Simulation summary

| Crystal | Symmetry | Functional | Energy above hull [meV/atom] | Cohesive energy [eV/atom] | Density [g/cm³] |
|---|---|---|---|---|---|
| C12H13N5O2S | #2 | r2SCAN+rVV10 | 192 | 4.88 | 1.50 |